Within DFT (r2SCAN), half-Heusler HoAuPb is found to have a reflectance (450 nm) of 53 %, a reflectance (550 nm) of 57 %, a reflectance (633 nm) of 57 % and a reflectance (650 nm) of 57 %. Within DFT (r2SCAN), Nb4VW5 [No. 123] is found to have a reflectance (450 nm) of 55 %, a reflectance (550 nm) of 56 %, a reflectance (633 nm) of 58 % and a reflectance (650 nm) of 60 %. Within DFT (r2SCAN), YbAu2In4 [P21/m] is found to have a reflectance (450 nm) of 64 %, a reflectance (550 nm) of 65 %, a reflectance (633 nm) of 65 % and a reflectance (650 nm) of 64 %. Within DFT (r2SCAN), RhAl2 [Fd-3m] is found to have a reflectance (450 nm) of 52 %, a reflectance (550 nm) of 54 %, a reflectance (633 nm) of 56 % and a reflectance (650 nm) of 55 %. Sn5Te7 [No. 164] was studied in r2SCAN+rVV10, where its reflectance (450 nm) equals 54 %, its reflectance (550 nm) equals 50 %, its reflectance (633 nm) equals 44 % and its reflectance (650 nm) equals 45 %. Within DFT (r2SCAN), SrCa2Pt2 [Cmc21] is found to have a reflectance (450 nm) of 34 %, a reflectance (550 nm) of 41 %, a reflectance (633 nm) of 48 % and a reflectance (650 nm) of 48 %. Ti3CrRh2 [No. 65] was studied in DFT (r2SCAN), where its reflectance (450 nm) equals 53 %, its reflectance (550 nm) equals 62 %, its reflectance (633 nm) equals 65 % and its reflectance (650 nm) equals 65 %. ZrIr3Si2 [C2/m] was studied in DFT (r2SCAN), where its reflectance (450 nm) equals 48 %, its reflectance (550 nm) equals 49 %, its reflectance (633 nm) equals 48 % and its reflectance (650 nm) equals 49 %. ZrMo2Al4 [No. 139] was studied in DFT (r2SCAN), where its reflectance (450 nm) equals 44 %, its reflectance (550 nm) equals 50 %, its reflectance (633 nm) equals 51 % and its reflectance (650 nm) equals 52 %. LaNiGeSi2 [I4mm] was studied in DFT (r2SCAN), where its reflectance (450 nm) equals 55 %, its reflectance (550 nm) equals 57 %, its reflectance (633 nm) equals 57 % and its reflectance (650 nm) equals 57 %. Within DFT (r2SCAN), HfReSi [P-62m] is found to have a reflectance (450 nm) of 55 %, a reflectance (550 nm) of 53 %, a reflectance (633 nm) of 49 % and a reflectance (650 nm) of 48 %. LaYAu2Bi4 [P4mm] was studied in r2SCAN+rVV10, where its reflectance (450 nm) equals 61 %, its reflectance (550 nm) equals 63 %, its reflectance (633 nm) equals 63 % and its reflectance (650 nm) equals 63 %. VMo2Cr3 [Cmmm] was studied in DFT (r2SCAN), where its reflectance (450 nm) equals 59 %, its reflectance (550 nm) equals 60 %, its reflectance (633 nm) equals 60 % and its reflectance (650 nm) equals 60 %. La2PdAg [P21/m] was studied in DFT (r2SCAN), where its reflectance (450 nm) equals 43 %, its reflectance (550 nm) equals 46 %, its reflectance (633 nm) equals 51 % and its reflectance (650 nm) equals 52 %. Mo2Pd4Pt3 [No. 2] was studied in DFT (r2SCAN), where its reflectance (450 nm) equals 70 %, its reflectance (550 nm) equals 69 %, its reflectance (633 nm) equals 69 % and its reflectance (650 nm) equals 68 %. Within r2SCAN+rVV10, La2U2Se9 [Pmma] is found to have a reflectance (450 nm) of 30 %, a reflectance (550 nm) of 29 %, a reflectance (633 nm) of 34 % and a reflectance (650 nm) of 35 %.